{"formula": "MgCd5Te6", "sg": "No. 146", "xc": "DFT (PBEsol)", "remark": "without LO-TO splitting", "ω_max(Γ) [1/cm]": 241}
{"formula": "TaNi5", "sg": "No. 65", "case": "lattice fixed to that of VNi5", "xc": "DFT (PBEsol)", "remark": "without LO-TO splitting", "ω_max(Γ) [1/cm]": 320}
{"formula": "Ba2SH2", "sg": "No. 139", "xc": "DFT (PBEsol)", "remark": "without LO-TO splitting", "ω_max(Γ) [1/cm]": 897}
{"formula": "rock-salt lead selenide", "sg": "No. 225", "case": "[001], [110] shear strain component = +5.4%", "xc": "DFT (PBEsol)", "remark": "without LO-TO splitting", "ω_max(Γ) [1/cm]": 61, "observed": "unstrained PbSe (Fm-3m): zone-centre TO phonon 44 cm⁻¹ (300 K)"}
{"formula": "PbSn", "sg": "No. 166", "xc": "r2SCAN meta-GGA", "remark": "without LO-TO splitting", "ω_max(Γ) [1/cm]": 163}
{"formula": "diindium pentatelluride", "sg": "No. 12", "case": "under uniaxial strain of +1.5% in the [010] direction", "xc": "HSE06+D3(BJ)", "remark": "without LO-TO splitting", "ω_max(Γ) [1/cm]": 210}
{"formula": "double perovskite barium yttrium tantalate", "sg": "No. 225", "xc": "r2SCAN meta-GGA", "remark": "has imaginary modes; without LO-TO splitting", "ω_max(Γ) [1/cm]": 826}
{"formula": "Sn3Ge2C", "sg": "No. 119", "xc": "HSE06 hybrid DFT", "remark": "without LO-TO splitting", "ω_max(Γ) [1/cm]": 466}